At the r2SCAN+rVV10 with HSE06 band edges level, the Pm-3m Sr3BiN(110)/Pnma Ba3GeO(010) interface shows a valence band step from Ba3GeO to Sr3BiN of 0.00174 eV and a conduction band step from Ba3GeO to Sr3BiN of 0.146 eV.
According to r2SCAN+rVV10 with HSE06 band edges, the I41/a CaMoO4(001)/I41/a CaWO4(001) interface has a valence band step from CaWO4 to CaMoO4 of 0.0895 eV and a conduction band step from CaWO4 to CaMoO4 of -0.672 eV.
At the r2SCAN+rVV10 with HSE06 band edges level, the P63/mmc MoSe2(0001)/F-43m ZnSe(100) interface, coincidence cell 2 shows a valence band step from ZnSe to MoSe2 of 0.0364 eV and a conduction band step from ZnSe to MoSe2 of -0.904 eV.
According to r2SCAN+rVV10 with HSE06 band edges, the P-4m2 Si3Ge(110) [diamond structure (100)]/Cmc21 SrBi2Ta2O9(100) interface has a valence band step from SrBi2Ta2O9 to Si3Ge of 2.91 eV and a conduction band step from SrBi2Ta2O9 to Si3Ge of 0.00350 eV.
According to r2SCAN+rVV10 with HSE06 band edges, the Cmc21 K2Se3(100)/F-43m CdSe(110) interface has a valence band step from CdSe to K2Se3 of -0.11 eV and a conduction band step from CdSe to K2Se3 of -0.02 eV.
At the r2SCAN+rVV10 with HSE06 band edges level, the Pnma K2SO4(001)/Fd-3m Si(110) interface shows a valence band step from Si to K2SO4 of -4.07 eV and a conduction band step from Si to K2SO4 of 2.40 eV.
At the r2SCAN+rVV10 with HSE06 band edges level, the Fm-3m Cs2TeCl6(100)/I-42m Zr3GeO8(001) interface shows a valence band step from Zr3GeO8 to Cs2TeCl6 of 1.43 eV and a conduction band step from Zr3GeO8 to Cs2TeCl6 of -1.10 eV.
According to r2SCAN+rVV10 with HSE06 band edges, the Pa-3 MgSe2(100)/I4/mmm Bi2O2Se(101) interface has a valence band step from Bi2O2Se to MgSe2 of -1.06 eV.
At the r2SCAN+rVV10 with HSE06 band edges level, the Fm-3m BaO(100)/P42/mnm GeO2(100) interface shows a valence band step from GeO2 to BaO of 3.45 eV and a conduction band step from GeO2 to BaO of 2.93 eV.
According to r2SCAN+rVV10 with HSE06 band edges, F-43m GaSb(110) on R-3m BaTiF6(01-12) has a valence band step from BaTiF6 to GaSb of 6.08 eV and a conduction band step from BaTiF6 to GaSb of 0.0549 eV.
At the r2SCAN+rVV10 with HSE06 band edges level, the P42/mnm GeO2(100)/Fm-3m LiF(100) interface, coincidence cell 2 shows a valence band step from LiF to GeO2 of -0.222 eV and a conduction band step from LiF to GeO2 of -8.32 eV.
At the r2SCAN+rVV10 with HSE06 band edges level, the Fm-3m CaSe(100)/R-3m RbLuSe2(0001) interface shows a valence band step from RbLuSe2 to CaSe of -2.73 eV and a conduction band step from RbLuSe2 to CaSe of -2.54 eV.